crystal  symmetry  functional  effective electron mass m_n* in the direction of lowest mass [m0]  m*_e along the heaviest axis [m0]  energy of the next band above the CBM at the same k-point, relative to the CBM [eV]  closest approach in energy of the next band to the lowest conduction band in the vicinity of the CBM [eV]  magnitude of the exchange splitting of the conduction band edge [eV]  lowest hole effective mass in any crystal direction [m0]
Zn4Ga2As3I5  Pmm2  r2SCAN  0.09  0.28  0.88  0.77  0.00  0.10